| crystal | space group | method | result |
|---|---|---|---|
| In4Sb3N | P-43m | DFT (PBEsol) | unit-cell volume 230.1 Å³; number of formula units Z 1 |
| ordered SrZnIn0.5Ga2.5 | C2, No. 5 | DFT (PBEsol) | unit-cell volume 418.1 Å³; number of atoms in the cell 20 |